formula	symmetry	case	method	result	experiment
tetragonal ZrTiO4	I4_1md, #109	P = 6 GPa	DFT-PBEsol	frequency of the lowest Γ-point optical mode (negative values denote imaginary frequencies) 58.37 cm⁻¹; average high-frequency dielectric constant 6.395; static refractive index n(0) averaged over directions 2.529; birefringence (ne − no) 0.155	ZrTiO4 (Pbcn): refractive index 2.2 (film, at 500 nm)
rhombohedral BeCdZn2Te4	R3m, #160	-	DFT-PBEsol	frequency of the lowest Γ-point optical mode (negative values denote imaginary frequencies) 27.85 cm⁻¹	-
monoclinic In2Si2O7	C2/m, #12	uniaxial [001] strain of +1%	DFT (r2SCAN)	frequency of the lowest Γ-point optical mode (negative values denote imaginary frequencies) 110.5 cm⁻¹	-
BaPdInGa	R3m	-	DFT (r2SCAN)	frequency of the lowest Γ-point optical mode (negative values denote imaginary frequencies) 71.60 cm⁻¹	-
tetragonal TaZnGaGe	I-4m2, #119	-	MACE-MPA-0 (machine-learned potential)	frequency of the lowest Γ-point optical mode (negative values denote imaginary frequencies) 63.76 cm⁻¹	-
orthorhombic Sr2InSi	Amm2, #38	-	DFT-PBEsol	frequency of the lowest Γ-point optical mode (negative values denote imaginary frequencies) 83.95 cm⁻¹	-
CuZnGe	F-43m	-	hybrid DFT (HSE06)	frequency of the lowest Γ-point optical mode (negative values denote imaginary frequencies) 140.0 cm⁻¹	-
orthorhombic Y2PdAuAl4	Amm2, #38	-	PET-OMat-S (machine-learned potential)	frequency of the lowest Γ-point optical mode (negative values denote imaginary frequencies) 87.25 cm⁻¹	-
tetragonal Fr2MnI2Cl4	I4/mmm, #139	(001) plane strained biaxially by +1%, remaining dimensions unchanged	DFT-PBEsol	frequency of the lowest Γ-point optical mode (negative values denote imaginary frequencies) 30.57 cm⁻¹	-
2H-VSe2	P63/mmc	-	BEEF-vdW	frequency of the lowest Γ-point optical mode (negative values denote imaginary frequencies) 19.81 cm⁻¹	-
orthorhombic Li4CuNF2	Immm, #71	-	DFT (LDA)	frequency of the lowest Γ-point optical mode (negative values denote imaginary frequencies) -124.7 cm⁻¹	-
orthorhombic Hf2TaIrO8	Cmm2, #35	-	DFT (r2SCAN)	frequency of the lowest Γ-point optical mode (negative values denote imaginary frequencies) 63.60 cm⁻¹; lattice thermal conductivity at 300 K, averaged over x, y and z 11.64 W/(m K); orientation-averaged phonon thermal conductivity at 300 K for isotopically pure material 11.67 W/(m K)	-
YGeTaO6	P312	-	N12	frequency of the lowest Γ-point optical mode (negative values denote imaginary frequencies) 89.77 cm⁻¹; strong optical absorption onset E_onset at 10 μm⁻¹ 4.254 eV; spectral reflectance at 589 nm 13.94 %; n(589 nm) 2.192; imaginary refractive index (589 nm) 0.000; n(193 nm) 2.113	-
tetragonal BAl4As4Sb	I-4m2, #119	under +3% shear between [100] and [001]	PET-OMAD-S+D3(BJ) (machine-learned potential)	frequency of the lowest Γ-point optical mode (negative values denote imaginary frequencies) 49.70 cm⁻¹	-
YPd3Al2	P6/mmm	-	DFT-PBEsol	frequency of the lowest Γ-point optical mode (negative values denote imaginary frequencies) -44.91 cm⁻¹	-
monoclinic Mn3Cu2IrSi6	C2/m, #12	-	DFT-PBEsol	frequency of the lowest Γ-point optical mode (negative values denote imaginary frequencies) 88.82 cm⁻¹	-
cubic Cs2ZnGeCl6	Fm-3m, #225	-	DFT (r2SCAN)	frequency of the lowest Γ-point optical mode (negative values denote imaginary frequencies) -56.16 cm⁻¹; static refractive index n(0) averaged over directions 1.992; birefringence (ne − no) 0.000	-
TbRu2B2	I4/mmm	on the lattice of TbFe2B2	DFT-PBEsol	frequency of the lowest Γ-point optical mode (negative values denote imaginary frequencies) 144.7 cm⁻¹	-
tetragonal YNi2Al2	I4/mmm, #139	-	PET-OMat-S (machine-learned potential)	frequency of the lowest Γ-point optical mode (negative values denote imaginary frequencies) 75.71 cm⁻¹	-
rhombohedral Ga5Al2As4Sb3	R3m, #160	(10-10) plane strained biaxially by -1.5%, remaining dimensions unchanged	DFT-PBEsol	frequency of the lowest Γ-point optical mode (negative values denote imaginary frequencies) 29.08 cm⁻¹	-
monoclinic In3GaP3As	Cm, #8	-	PET-MAD-S 1.6 (machine-learned potential)	frequency of the lowest Γ-point optical mode (negative values denote imaginary frequencies) 52.60 cm⁻¹	-
monoclinic SrZnSO5	C2/c, #15	-	hybrid DFT (HSE06)	frequency of the lowest Γ-point optical mode (negative values denote imaginary frequencies) -290.5 cm⁻¹	-
tetragonal LaRu2SiAs	I4mm, #107	P = 2 GPa	DFT-PBEsol	frequency of the lowest Γ-point optical mode (negative values denote imaginary frequencies) 122.8 cm⁻¹	-
Ru2Ga2Ge	P-3m1	-	DFT-PBEsol	frequency of the lowest Γ-point optical mode (negative values denote imaginary frequencies) 116.5 cm⁻¹; ab-plane electron-phonon resistivity at 300 K 24.09 μΩ-cm; phonon resistivity ρph parallel to c at T = 300 K 31.01 μΩ-cm; λ 0.563; electron mean free path λ (300 K) 4.533 nm	-